Crystal & Space group & Case & Method & Remark & Result \\
\hline
AuPd2CuSn2 & P3m1 & -0.5% uniaxial strain along [1-100] & HSE12 & - & density of states within about 0.2 eV of the Fermi level 0.229 states/eV per atom; energy relative to the unstrained cell 0.194 meV/atom; uniaxial stress, positive in tension -0.486 GPa \\
scandium niobate (ScNbO$_{4}$) & Cmmm & - & r²SCAN with the gap of HSE06, with independent particles & - & highest principal refractive index at 450 nm 2.46 \\
AgIn$_{3}$Sb$_{3}$ & I4mm & pressurized to 6 GPa & r2SCAN & - & density of states within about 0.2 eV of the Fermi level 0.460 states/eV per atom \\
Fe$_{4}$Au & I4/m & - & r²SCAN with spin–orbit coupling & - & magnetic anisotropy constant -5.84 MJ/m³; magnetic anisotropy energy -0.60 meV per magnetic atom; spin magnetisation 2.05 T \\
nickel selenate (NiSeO$_{4}$) & Cmcm & temp. 600 K & r²SCAN+U & - & median free path (heat carriers) 17 nm; median speed (heat carriers) 3.0 km/s; median lifetime (heat carriers) 4.9 ps \\
RbCsMgBrCl$_{3}$ & I4mm & (001) plane strained biaxially by +1% & PBEsol & - & energy relative to the unstrained cell 0.742 meV/atom; mean in-plane stress, positive in tension 0.442 GPa \\
AlTi$_{4}$Ge$_{2}$AsO$_{16}$ (001) surface & Pmma & - & r2SCAN & - & surface semilocal ionisation energy 7.92 eV; surface semilocal electron affinity 6.27 eV \\
Cs4UO2(CO3)3 & C2/c & - & r²SCAN shifted to the HSE06 gap & - & onset of direct absorption at 1 per μm 4.18 eV; computed onset above band gap 0.00 eV; onset of direct absorption at 10 per μm 4.95 eV; direct absorption at 589 nm 0.00 per μm; efficiency of an ideal solar cell 0.5 μm thick by direct absorption 0.0 % \\
LiMoO2 & R-3m & - & r²SCAN+U & - & magnetisation 0.00 T; lead of parallel spins over the best other order -228 meV per magnetic atom \\
LiTlIrF$_{6}$ & C2/c & - & r²SCAN shifted to the HSE06 gap & - & computed onset above band gap 0.00 eV; onset of direct absorption at 10 per μm 3.94 eV; direct absorption at 589 nm 3.1 per μm; efficiency of an ideal solar cell 0.5 μm thick by direct absorption 13.2 % \\
carbon disulfide (CS$_{2}$) & Pbcn & - & rMS-RPBEl & - & hole mass (harmonic mean over directions) 1.574 m_e \\
BaSi$_{4}$O$_{9}$ & P321 & - & r2SCAN & - & rms displacement at 298 K (Ba, c) 0.103 Å; rms displacement at 298 K (Ba, perpendicular to c) 0.081 Å; rms displacement at 298 K (Si, c) 0.058 Å; rms displacement at 298 K (Si, perpendicular to c) 0.059 Å; rms displacement at 298 K (O, c) 0.076 Å; rms displacement at 298 K (O, perpendicular to c) 0.074 Å \\
LaIn3Te4 & R-3m & - & r²SCAN+rVV10 & - & mean interband ε2 from 800 to 2500 nm 16 \\
Zn3BeTe4 & P-43m & Cr on Zn's site & HSE06 & - & transition level above valence band (0/-1) 1.43 eV; transition level below conduction band (0/-1) 1.35 eV \\
BaSrAu$_{2}$As$_{2}$ & P$\bar{6}$m2 & 2/2 SL & r2SCAN & - & reflectance at 589 nm 43.09 %; refractive index at 589 nm 4.189; extinction coefficient at 589 nm 1.587; refractive index at 193 nm 1.580; extinction coefficient at 193 nm 1.494 \\
La$_{2}$Co$_{3}$IrSi$_{4}$ & P$\bar{4}$m2 & - & r2SCAN & - & resistivity times mean free path along worst axis 25.4 ×10⁻¹⁶ Ω m² \\
Ta4Co5Sb5 & I-4 & - & r²SCAN shifted to the HSE06 gap & - & computed onset above band gap 0.42 eV; onset of direct absorption at 10 per μm 2.23 eV; direct absorption at 589 nm 4.8 per μm; efficiency of an ideal solar cell 0.5 μm thick by direct absorption 17.8 % \\
Co$_{10}$SnB$_{3}$ & Fm$\bar{3}$m & - & r2SCAN & - & site moments (Sn) -0.03 μB; site moments (B) -0.10 μB \\
SrCaGa$_{2}$ & Amm2 & - & r2SCAN & - & volume 28.9 Å³/atom \\
Tl$_{3}$Ho$_{3}$PaS$_{8}$ & R$\bar{3}$m & - & HSE06 & 4f levels left out & computed band gap 1.88 eV \\
cubic Laves phase lanthanum dialuminide & Fd$\bar{3}$m & - & r2SCAN & - & elastic constant C33 147 GPa; elastic constant C44 43.0 GPa; elastic constant C66 43.0 GPa \\
B2 nickel monoaluminide & Pm$\bar{3}$m & -1% [110] uniaxial strain & PBEsol & - & lowest optical phonon at the zone centre (negative if imaginary) 299.0 cm⁻¹ \\
monoclinic Cu2SiS3 & Cc & - & r2SCAN & - & bulk over shear modulus 2.24; longitudinal sound speed 5.95 km/s; transverse sound speed 3.14 km/s; mean sound speed 3.52 km/s; Debye temperature 404 K; minimum lattice thermal conductivity 1.0 W/(m K) \\
PdSn$_{5}$ & Fmmm & Pd-site Au (Au$_\text{Pd}$), site fraction 1/4 & PBEsol & - & density of states within about 0.4 eV of the Fermi level 0.438 states/eV per atom \\